Computed values

Calculations on In2GaSb3 in P3m1 with PBE+D3(BJ) yield a unit cell volume (6 atoms) of 200.3 Å³. Calculations on PbVO3Cl in Pnma with DFT (PBE) yield a volume of the conventional unit cell (24 atoms) of 419.0 Å³ and a volume per atom of 17.46 Å³. With DFT (r2SCAN), we obtain for CaVC in Pnma a conventional cell volume of 225.1 Å³, a number of formula units Z of 4 and a volume per atom of 18.76 Å³. Calculations on LiLa3Ag4 in Im-3m with PW91 yield a cell volume V (Z = 2) of 406.9 Å³. With DFT (PBE), we obtain for w-BN in P63mc a unit cell volume of 23.82 Å³ and a number of atoms in the cell of 4. With PET-OMat-S (machine-learned potential), we obtain for BaCo3Ni2 in P6/mmm a volume of the unit cell of 92.92 Å³ and a number of atoms in the cell of 6. With r2SCAN+SOC, we obtain for ordered In0.5Ga0.5Se0.5S0.5 in Pm a conventional cell volume of 239.7 Å³, a number of atoms in the cell of 8 and a volume per atom of 29.96 Å³. With DFT (PBEsol), we obtain for CdS in P63mc a conventional cell volume of 395.2 Å³ and a number of atoms in the cell of 16. Calculations on SrMg2O3 in Immm with DFT (r2SCAN) yield a cell volume V (12 atoms) of 146.5 Å³. With hybrid DFT (HSE06), we obtain for Zr2Sn in I4/mmm a conventional cell volume (6 atoms) of 133.7 Å³. With DFT (r2SCAN), we obtain for Mg5RhCu in C2/m a volume of the conventional unit cell of 264.5 Å³, a number of atoms in the cell of 14 and a volume per atom of 18.89 Å³. With DFT (r2SCAN), we obtain for PdAl35N36 in P3m1 a unit cell volume of 756.7 Å³ and a number of formula units Z of 1. With DFT (PBEsol), we obtain for calcite-type TiBO3 in R-3c a unit cell volume (hexagonal axes) of 277.2 Å³ and a number of formula units Z of 6. Calculations on SrAu2Ga2 in P4/nmm with HSEsol+SOC yield a unit-cell volume of 206.8 Å³ and a number of formula units Z of 2. Calculations on Mn2Cr3AlS8 in R-3m with HISS yield a unit cell volume (hexagonal axes, 42 atoms) of 780.5 Å³ and a volume per atom of 18.58 Å³. With PET-OMat-S (machine-learned potential), we obtain for ordered Ta0.5Nb0.5Mo in C2/m a unit cell volume (8 atoms) of 135.4 Å³.